Computed values

Q: What does HSE06 give for Ti3FeBi5O15 (Cm)?
A: The theoretical minimum direct band gap is 3.70 eV and the theoretical fundamental gap including spin–orbit effects is 3.31 eV.
Experiment gives Ti3FeBi5O15 (Aurivillius, Cmc21) a band gap of 2.1 eV (nanostructured, hydrothermal). Experiment gives Ti3FeBi5O15 (Aurivillius, Cmc21) an optical gap of 3.3 eV (direct allowed transition, polycrystalline film, approximate).

Q: What does HSE06 give for strontium tetraphosphate (Sr3P4O13) (P-1)?
A: The theoretical minimum direct band gap is 7.26 eV and the theoretical fundamental gap including spin–orbit effects is 7.26 eV.